Formula	Symmetry	Functional	Remark	Magnetic moment [μB/formula unit]
CuSnO<sub>2</sub>	P6<sub>3</sub>/mmc	MVS	another spin order may be lower	1.21
LiTcO<sub>2</sub>F<sub>4</sub>	P-42<sub>1</sub>m	r2SCAN+rVV10	-	0.00
Mg<sub>2</sub>HgSe<sub>3</sub>	P3m1	r²SCAN	-	0.00
Er<sub>10</sub>Pb<sub>4</sub>C<sub>3</sub>	I4/mmm	r²SCAN	4f moments left out	0.00
LaBiOS<sub>2</sub>	P4/nmm	r²SCAN	-	0.00
RuFe<sub>2</sub>Ni	P4/mmm	LDA	another spin order may be lower	5.85
KNa<sub>3</sub>Ge<sub>12</sub>P<sub>12</sub>	P4/m	r2SCAN+rVV10	-	0.00
Li<sub>2</sub>LuYFe<sub>2</sub>H<sub>12</sub>	I-42d	r²SCAN	-	0.00
MnNiBi2	P-3m1	r²SCAN	another spin order may be lower	4.44
Heusler Ni<sub>2</sub>MnSn	-	GGA-PBEsol	-	3.99
CsRbK<sub>4</sub>O<sub>3</sub>	Ama2	r²SCAN	-	0.00
ZrB2O4F2	Fmm2	HSE	-	0.00
NbRh<sub>3</sub>Ga<sub>2</sub>	P4/nmm	r²SCAN	-	0.00
MgIn4As4Te	C2/m	r2SCAN+rVV10	-	0.00
Ta<sub>3</sub>SbS<sub>6</sub>	P-62m	r²SCAN	-	0.00
Na2MnSn3O8	R3m	HSE	-	0.00
Ni<sub>5</sub>MnO<sub>6</sub>	C2/m	r2SCAN+U	the magnetic order is undecided	0.00
double perovskite barium indium tantalate	-	r2SCANh	-	0.00
Y<sub>2</sub>Ni<sub>3</sub>Si<sub>5</sub>	Ibam	r²SCAN	-	0.00
Ba<sub>2</sub>MnTaO<sub>6</sub>	Fm-3m	GGA-PBEsol	another spin order may be lower	4.0
RuSi<sub>15</sub>B<sub>8</sub>P<sub>8</sub>	C2	r²SCAN	-	0.00
ZrCo<sub>2</sub>Al	Pm-3m	r²SCAN	another spin order may be lower	1.26
Sr2MnFeO5	Fmmm	r²SCAN	another spin order may be lower	0.98
CsTi3Sb4Te	P6/mmm	r2SCAN+rVV10	-	0.00
Mg<sub>6</sub>GeO<sub>8</sub>	Fm-3m	r²SCAN	-	0.00
FrMo<sub>3</sub>O<sub>8</sub>	P-3m1	r2SCAN+U	-	0.00
In16Ga15Si2P31	Pm	r2SCANh	-	0.00
LuMnRh<sub>2</sub>	Fm-3m	r²SCAN	-	4.61
Li2TiO3	Cmc21	r2SCAN+U	-	0.00
Pb<sub>3</sub>SiTe<sub>4</sub>	Pm-3m	r2SCAN+rVV10	-	0.00
Ag<sub>6</sub>TlSe	Cmcm	r2SCAN+rVV10	-	0.00
Mg<sub>2</sub>HfS<sub>4</sub>	Pnma	r²SCAN	-	0.00